{"compound": "WC-type TaC", "space_group": "P-6m2", "method": "r²SCAN", "volume of the unit cell [Å³]": 23.12, "number of formula units Z": 1}
{"compound": "TiAl", "space_group": "#187", "method": "r²SCAN", "volume of the unit cell (2 atoms) [Å³]": 33.01, "volume per atom [Å³]": 16.50}